{"compound": "cesium nickel sulfide CsNi₂S₃", "space_group": "P3̄m1", "method": "r2SCAN shifted to the HSE06 gap", "computed absorption edge offset above E_g [eV]": 0.18, "direct optical absorption onset E_onset at 10 μm⁻¹ [eV]": 1.59, "linear absorption coefficient (direct transitions, 589 nm) [per μm]": 15, "ideal solar cell efficiency for a 0.5 μm thick absorber with direct absorption only [%]": 27.0}
{"compound": "platinum gallium chromium oxide PtGaCrO₆", "space_group": "P4₂nm", "system": "(110)-oriented surface, 3 O termination above Pt₂Ga₂Cr₂O₆", "method": "r²SCAN", "E_vac − E_F [eV]": 6.5}
{"compound": "In2GaAlP3Sb", "space_group": "Cm", "system": "-2% biaxial strain in the (001) plane", "method": "PBEsol", "remark": "without LO-TO splitting", "ω_max(Γ) [cm^-1]": 396}
{"compound": "ordered TiGe₀.₇₅Si₀.₂₅", "space_group": "P2₁/m", "system": "at 600 K", "method": "r²SCAN", "remark": "metallic, and in good metals electrons carry most of the heat; by r2SCAN, their part is 24 W/(m K) at 300 K; the lattice part leaves out scattering by electrons, so may be too high", "κ_ph ∥ a [W m⁻¹ K⁻¹]": 6.4, "lattice contribution to the b-axis thermal conductivity [W m⁻¹ K⁻¹]": 8.0, "LTC along the c-axis [W m⁻¹ K⁻¹]": 6.2}